First-principles data

r²SCAN+U predicts that double perovskite Sr2NiReO6 has a sizes of spin moments (with spin-orbit coupling, Ni) of 1.72 μB, a sizes of spin moments (with spin-orbit coupling, Re) of 0.45 μB and a net spin moment (with spin-orbit coupling) of 2.94 μB per formula unit.
WC predicts that orthorhombic Ta2Nb3W (Cmmm, #65) (remark: doubtful: it includes the strain energy of another functional's geometry) has a formation energy of 0.0 eV per atom.
r²SCAN gives tetragonal HfCuAu (P4/mmm, #123) a states at the Fermi level of 0.31 per eV per atom.
r²SCAN+rVV10 gives monoclinic C12H10Br2 (C2/c, #15) a field gradient Vzz (Br) of 72.3 ×10²¹ V/m², a field gradient's asymmetry (Br) of 0.13, a quadrupole coupling size (Br) of 540 MHz and a highest NQR line (Br) of 271 MHz.
r²SCAN+rVV10 gives triclinic Rb2HgIn2I6 (P-1, #2) a field gradient Vzz (Rb) of -1.58 ×10²¹ V/m², a field gradient's asymmetry (Rb) of 0.43, a quadrupole coupling size (Rb) of 5.10 MHz, a highest NQR line (Rb) of 2.63 MHz, a field gradient Vzz (In) of -15.8 ×10²¹ V/m² and a field gradient's asymmetry (In) of 0.18.
r²SCAN predicts that orthorhombic Zr2GeSi (Amm2, #38) has a nearest neighbours (Ge–Si) of 2.52 Å and a nearest neighbours (Zr–Si) of 2.72 Å.
PET-MAD-S 1.6 (machine-learned potential) predicts that tetragonal LaNiAs2 (P4/nmm, #129) (+1% biaxial strain in the (001) plane) has an energy relative to the unstrained cell of 1.114 meV/atom and a mean in-plane stress, positive in tension of 0.871 GPa.
r²SCAN gives monoclinic Cu3In3O8 (P2_1/c, #14) (at 300 K) a lattice thermal conductivity of 8.0 W/(m K), an isotopically pure lattice thermal conductivity of 8.0 W/(m K), a lattice thermal conductivity in 100 nm grains of 4.6 W/(m K), a lattice thermal diffusivity of 3.0 mm²/s, an isochoric heat capacity of 2.69 MJ/(m³ K) and a heat capacity weighted anharmonic linewidth percent of frequency of 2.0.
HSE gives monoclinic Ag2BrCl4 (C2/m, #12) a calculated band gap of 0.5 eV.
r²SCAN gives orthorhombic magnesium heptaboride (MgB7) (Imma, #74) a rms displacement along one axis (B, 0 K) of 5.0 pm, a rms displacement along one axis (B, 300 K) of 5.7 pm, a rms displacement along one axis (Mg, 0 K) of 6.1 pm and a rms displacement along one axis (Mg, 300 K) of 11.1 pm.
r²SCAN+rVV10 predicts that monoclinic LiGa(NH2)4 (P2_1, #4) has a mean on site force constant (Li) of 78 N/m, a mean on site force constant (Ga) of 357 N/m, a mean on site force constant (N) of 599 N/m and a mean on site force constant (H) of 261 N/m.
GGA-PBEsol predicts that trigonal HfZrRuN3 (P3m1, #156) has a volume of 11 Å³ per atom.
r²SCAN gives CaMgPt2Al (I-4m2) a density of states within about 0.2 eV of the Fermi level of 0.377 states/eV per atom, a Drude plasma energy (mean over directions) of 5.621 eV, a Drude plasma energy (in the basal plane) of 5.334 eV, a Drude plasma energy (along c) of 6.155 eV, a resistivity times mean free path, ρλ (mean over directions) of 13.20 10⁻¹⁶ Ω m² and a resistivity times mean free path, ρλ (in the basal plane) of 14.27 10⁻¹⁶ Ω m².
r²SCAN gives hexagonal PdZn2Al (P6_3/mmc, #194) a nearest neighbours (Pd–Al) of 2.44 Å and a nearest neighbours (Pd–Zn) of 2.59 Å.
r²SCAN with HSE06 band edges predicts that Ni on Zn's site in Ba2ZnGe2O7 (P-421m) has an emission width at 300 K (electron capture at charge +1) of 0.69 eV.
In experiments on HgTe (F-43m), the band gap is 0.0 eV (300 K). HSE gives rock-salt mercury telluride (Fm-3m, #225) a calculated band gap of 0.0 eV.